IrNi3 (space group No. 221)
functional: r²SCAN
average net Bader charge per Ni atom: 0.19 e
average net Bader charge per Ir atom: -0.56 e

LaP7 (space group No. 14)
functional: r²SCAN
average net Bader charge per La atom: 1.79 e
average net Bader charge per P atom: -0.26 e

Sr3Hf2O7 (space group Ccce)
functional: r²SCAN
average net Bader charge per Sr atom: 1.61 e
average net Bader charge per Hf atom: 2.67 e
average net Bader charge per O atom: -1.45 e

Ca4Na3RbCl12 (space group No. 204)
functional: r2SCAN+rVV10
average net Bader charge per Rb atom: 0.88 e
average net Bader charge per Na atom: 0.90 e
average net Bader charge per Ca atom: 1.60 e
average net Bader charge per Cl atom: -0.83 e

Al2HgS4 (space group No. 82)
functional: r²SCAN
average net Bader charge per Hg atom: 0.62 e
average net Bader charge per Al atom: 2.35 e
average net Bader charge per S atom: -1.33 e

CoY4Te (space group No. 62)
functional: r²SCAN
average net Bader charge per Y atom: 1.10 e
average net Bader charge per Co atom: -2.63 e
average net Bader charge per Te atom: -1.77 e

TiMnLiO4 (space group No. 15)
functional: r2SCAN+U
average net Bader charge per Li atom: 0.91 e
average net Bader charge per Mn atom: 1.81 e
average net Bader charge per Ti atom: 2.36 e
average net Bader charge per O atom: -1.27 e

C20H44N4NiO4P2S4 (space group P-1)
functional: r2SCAN+rVV10
average net Bader charge per N atom: -1.49 e
average net Bader charge per H atom: 0.05 e
average net Bader charge per Ni atom: 0.74 e
average net Bader charge per C atom: 0.22 e
average net Bader charge per P atom: 3.33 e
average net Bader charge per O atom: -1.36 e

SrBiO(AsO4) (space group P-1)
functional: r²SCAN
average net Bader charge per Sr atom: 1.68 e
average net Bader charge per Bi atom: 1.95 e
average net Bader charge per As atom: 2.79 e
average net Bader charge per O atom: -1.29 e

Au3Pd4Mn2 (space group No. 12)
functional: r²SCAN
average net Bader charge per Mn atom: 1.03 e
average net Bader charge per Pd atom: -0.23 e
average net Bader charge per Au atom: -0.38 e

Fe5WTa6 (space group No. 65)
functional: r²SCAN
average net Bader charge per Ta atom: 0.81 e
average net Bader charge per W atom: -1.04 e
average net Bader charge per Fe atom: -0.77 e

PtMg2Ge (space group No. 11)
functional: r²SCAN
average net Bader charge per Mg atom: 1.58 e
average net Bader charge per Pt atom: -2.36 e
average net Bader charge per Ge atom: -0.81 e